First-principles data

Q: What does r2SCAN+rVV10 give for ordered Hg0.5Zn0.5Se (Pmn21, orthorhombic) (T/K = 300)?
A: The median phonon group velocity (heat-carrying modes, κ_max direction) is 1.4 km s⁻¹ and the median lifetime of heat-carrying phonons along the direction of highest thermal conductivity is 4.4 ps.

Task: estimate the DFT (LDA) result for ZrTiTe4 (P2/m).
Answer: min. optical phonon freq. at Γ (imag. as negative) 83.18 cm^-1

Q: What does DFT (r2SCAN) give for Sr2Zn3Ge (Pmm2, orthorhombic)?
A: The ρλ along the worst axis is 20.4 ×10⁻¹⁶ Ω m².

Task: estimate the r2SCAN+SOC result for LiNbIrAl (P-42m, tetragonal) (biaxially strained by -0.8% in the (100) plane).
Answer: mean density of states in a window of roughly ±0.4 eV centred on EF 0.185 states/eV per atom

Task: estimate the DFT (r2SCAN) result for SrCuF4 (I4/mcm, tetragonal).
Answer: size of the Cu NMR quadrupolar coupling CQ 68.8 MHz, Cu NQR frequency ν_NQR (highest line) 34.4 MHz, EFG Vzz (F) 8.70 ×10²¹ V/m² and F-site field-gradient asymmetry parameter 0.32

Q: What does DFT (r2SCAN) give for Ti4MoC5 (R-3m, rhombohedral)?
A: The EFG Vzz (Mo) is -5.16 ×10²¹ V/m², the Mo-site field-gradient asymmetry parameter is 0.00, the size of the Mo NMR quadrupolar coupling CQ is 2.74 MHz and the Mo NQR frequency ν_NQR (highest line) is 0.823 MHz.

Q: What does DFT (r2SCAN) give for Fe76B14Co10 glass (remark: a learned potential made the glass; some cells are partly ordered)?
A: The volumetric mass density is 7.56 g cm⁻³.

Task: estimate the dielectric-dependent PBE0 result for the amorphous Al0.5Sc0.5O1.29N0.14/GaN interface (remark: a learned potential made the glass).
Answer: calculated band gap of the dielectric 5.752 eV

Task: estimate the DFT (r2SCAN) result for Rb2GaB5O10·4H2O (C2221, orthorhombic).
Answer: mean Bader charge on rubidium atoms 0.90 e, mean Bader charge on gallium atoms 2.01 e, mean Bader charge on hydrogen atoms 0.61 e, mean Bader charge on boron atoms 2.43 e and mean Bader charge on oxygen atoms -1.49 e

Task: estimate the DFT (r2SCAN) result for Sc5Pt4Si6 (Immm, orthorhombic).
Answer: DOS(EF) 0.27 per eV per atom

Task: estimate the r2SCAN with HSE06 band edges result for Cl on O's site in GaVO4 (Cmcm) (site 8f at 0 0.24 0.03, in the growth that favours it most) (remark: further charges may be stable).
Answer: defect formation energy at mid-gap 1.78 eV

Q: What does evGW0@r2SCAN give for SeO3 (P-421c, tetragonal) (under an applied pressure of 6 GPa)?
A: The calculated minimum direct energy gap is 5.472 eV.

Q: What does DFT (r2SCAN) give for SrIr2Sb2(201) (P4/nmm, tetragonal)?
A: The work function is 3.50 eV.

Q: What does r2SCAN+rVV10 shifted to the HSE06 gap give for Cs4Re6Se13 (C2/c, monoclinic)?
A: The long-wavelength refractive index is 2.76, the optical permittivity ε_opt is 7.59, the RI at 589 nm is 3.15, the optical anisotropy Δn in the long-wavelength limit is 0.094, the birefringence at a wavelength of 589 nm is 0.149 and the direct absorption edge (α = 1 μm⁻¹) is 2.13 eV.

Task: estimate the DFT (r2SCAN) result for EuHgSn (P63mc, hexagonal).
Answer: Δa/a0 in percent at a ΔV/V0 of 1% 0.21 and percentage change in lattice constant c for a volume change of 1% 0.58

Task: estimate the r2SCAN+rVV10 shifted to the HSE06 gap result for C10H13O11Pr (P-1).
Answer: long-wavelength refractive index 1.71, optical permittivity ε_opt 2.94, RI at 589 nm 1.75, optical anisotropy Δn in the long-wavelength limit 0.244, birefringence at a wavelength of 589 nm 0.288 and Abbe value 24